{"compound": "rutile GeO2", "space_group": "P42/mnm", "system": "+4.5% biaxial strain in the (100) plane", "method": "DFT (LDA)", "strain energy [meV per atom]": 41.20, "mean in-plane normal stress in the tension-positive convention [GPa]": 15.47}